layered perovskite Nb2O7Sr2 [Cmc2_1] by DFT (PBEsol) → cell volume (Z = 4) 604.2 Å³, volume per atom 13.73 Å³
Li3O2Tl [P-3m1] by r2SCANh → cell volume 141.1 Å³, number of atoms in the cell 12, volume per atom 11.76 Å³
BeCu2O3 [P-4m2] by r2SCAN+U → cell volume 112.6 Å³, number of formula units Z 2, volume per atom 9.380 Å³
Cs2Li2ZrSe4 [C222] by r2SCAN+rVV10 → cell volume 562.3 Å³, number of atoms in the cell 18
rock-salt TiN [Fm-3m] by r2SCAN meta-GGA → cell volume 76.26 Å³, number of atoms in the cell 8, volume per atom 9.532 Å³
BiHf2LiO6 [Fm-3m] by DFT (PBEsol) → cell volume (Z = 4) 534.2 Å³, volume per atom 13.36 Å³
As2S3 [P2_1] by r2SCAN+rVV10 → cell volume (Z = 2) 249.8 Å³, volume per atom 24.98 Å³
AlCl3O3 [P6_3/m] by r2SCAN+D4 → cell volume 274.0 Å³, number of formula units Z 2, volume per atom 19.57 Å³
Cu2Se4SnZn [I-42m] by PET-OMAD-S (machine-learned potential) → cell volume 362.1 Å³, number of formula units Z 2
AcBa2Li2N3 [P3m1] by rev-vdW-DF2 → cell volume (8 atoms) 168.6 Å³, volume per atom 21.08 Å³
AlInO6Zn3 [R3m] by r2SCAN meta-GGA → cell volume (hexagonal axes, 33 atoms) 377.8 Å³
AgNi [P4/mmm] by WC → cell volume 27.12 Å³, number of atoms in the cell 2